Simulation summary

Calculations on Ni2HfSnO6 [R3] with r2SCAN+U shifted to the HSE06 gap yield a refractive index perpendicular to the c axis at 589 nm of 2.08 and a n_c(589 nm) of 2.05.

With r2SCAN shifted to the HSE06 gap, we obtain for monoclinic MgB12C2 a refractive index for 589 nm light polarised at an angle of 37° to the a-axis of 2.69, a real part of the refractive index for E ∥ b at 589 nm of 2.69 and a refractive index (589 nm, 53° from c) of 2.81.